Simulation summary

crystal  space group  case  method  result
Mo₂VSi₃C₆  P3m1  uniaxial strain ∥ [1-100]: +2%  mBEEF  volume 11.3 Å3/atom
Y-Mg-In compound Y₄Mg₅In  C2/m  -  r²SCAN  rigidity modulus 28.2 GPa; Young's modulus E 70.3 GPa; ν 0.25; theoretical density 3.73 g/cm3; hydrostatic bulk modulus 46.0 GPa; A^U 2.4